{"compound": "CdGa2GeN4", "space_group": "I-4", "method": "r2SCANh", "cell volume V (16 atoms) [Å³]": 193.4}